We ran PET-OMat-S (machine-learned potential) on Fe4CdB4Pb [Cmmm] and found that its cell volume is 225.2 Å³, its number of atoms in the cell is 20 and its volume per atom is 11.26 Å³. We ran r2SCAN meta-GGA on Mg13Al16 [I-43m] and found that its unit cell volume (Z = 2) is 1112 Å³. When TaMoCo6 [P4/mmm] is calculated with SevenNet-0 (machine-learned potential), the unit cell volume (8 atoms) is 95.02 Å³ and the volume per atom is 11.88 Å³. We ran optB86b-vdW on CrCu3 [Pm-3m] and found that its cell volume V is 50.04 Å³ and its number of formula units Z is 1. We ran GFN1-xTB (tight binding) on graphite (C) [P63/mmc, #194] and found that its conventional cell volume is 34.22 Å³ and its number of atoms in the cell is 4. We ran r2SCAN meta-GGA on Cs2NaGe3As [P213, #198] and found that its conventional cell volume (Z = 4) is 1003 Å³. We ran r2SCAN+rVV10 on SrCaCr2O4 [P4/mmm] and found that its cell volume V is 100.7 Å³, its number of formula units Z is 1 and its volume per atom is 12.59 Å³. When Pb4SeTe3 [P4/mmm, #123] is calculated with rSCAN, the unit cell volume is 268.0 Å³ and the number of formula units Z is 1. We ran SevenNet-l3i5 (machine-learned potential) on TaMoCo4 [F-43m] and found that its volume of the unit cell (Z = 4) is 297.4 Å³. When Ni is calculated with PW91, the cell volume V (4 atoms) is 43.57 Å³. When Te2S [Pm, #6] is calculated with r2SCAN+rVV10, the volume of the conventional unit cell (Z = 1) is 93.12 Å³. We ran r2SCAN+rVV10 on Li2SrCaH6 [Fm-3m, #225] and found that its conventional cell volume is 404.8 Å³ and its number of formula units Z is 4. When L12 Pd3Fe [Pm-3m] is calculated with SevenNet-0 (machine-learned potential), the cell volume (Z = 1) is 59.27 Å³. We ran r2SCAN meta-GGA on RbKHfTaON3 [R3m] and found that its volume of the unit cell (hexagonal axes, Z = 3) is 348.2 Å³. We ran DFT (PBEsol) on Ba3Si5 [P-62m, #189] and found that its volume of the conventional unit cell (Z = 1) is 219.2 Å³ and its volume per atom is 27.40 Å³. When La2Sc4As2S [Cm, #8] is calculated with r2SCAN+D3(BJ), the unit cell volume is 425.4 Å³, the number of atoms in the cell is 18 and the volume per atom is 23.63 Å³. When B3Al2Sb5 [C2] is calculated with DFT (PBE), the cell volume V is 452.7 Å³ and the number of formula units Z is 2. We ran HSE06+D3(BJ) on InGaO2 [P3m1, #156] and found that its unit-cell volume is 115.5 Å³, its number of atoms in the cell is 8 and its volume per atom is 14.44 Å³. When α-cristobalite SiO2 [P41212] is calculated with DFT (PBEsol) (remark: doubtful), the cell volume V is 176.9 Å³ and the number of formula units Z is 4. We ran DFT (PBEsol) on ZnGa2SeS3 [Cm, #8] and found that its conventional cell volume (14 atoms) is 294.7 Å³. We ran BEEF-vdW on 1T-PtS2 [P-3m1] and found that its unit cell volume is 65.22 Å³, its number of atoms in the cell is 3 and its volume per atom is 21.74 Å³. When Ga2GeSe [I-42d] is calculated with r2SCAN meta-GGA, the unit cell volume (16 atoms) is 380.3 Å³. We ran SevenNet-l3i5 (machine-learned potential) on UFeS3 [Cmcm, #63] and found that its unit-cell volume (20 atoms) is 332.9 Å³. We ran r2SCAN+D3(BJ)-ATM on ZrVAs [I4/mmm, #139] and found that its volume of the unit cell (Z = 4) is 197.6 Å³ and its volume per atom is 16.47 Å³. When CdHgZn2Te3Se [Cm, #8] is calculated with r2SCAN meta-GGA, the conventional cell volume is 485.8 Å³ and the number of atoms in the cell is 16. When Mg3CdO4 [Pmmm, #47] is calculated with r2SCAN-L, the volume of the unit cell is 83.34 Å³ and the number of atoms in the cell is 8. We ran r2SCAN meta-GGA on Ni3CuInBi [P-6m2] and found that its unit cell volume (6 atoms) is 88.74 Å³. We ran PBE+U on SrCoMn3O8 [R-3m] and found that its cell volume V (hexagonal axes) is 543.7 Å³, its number of formula units Z is 3 and its volume per atom is 13.94 Å³. We ran r2SCAN meta-GGA on La2Fe2Ga2C [C2/m, #12] and found that its cell volume (14 atoms) is 270.1 Å³. We ran r2SCAN meta-GGA on Gd4B3C4 [P2/m, #10] and found that its unit cell volume is 158.6 Å³ and its number of atoms in the cell is 11. We ran PET-OMat-S+D3(BJ) (machine-learned potential) on CsBaCl3 [P4/mbm, #127] and found that its unit cell volume (10 atoms) is 400.2 Å³. When AlSbO4 [R32, #155] is calculated with r2SCAN meta-GGA, the cell volume V (hexagonal axes) is 729.4 Å³ and the number of atoms in the cell is 36.